Computed values

MgCo4Ga3 (space group R-3m) / DFT-r2SCAN / B_0 133 GPa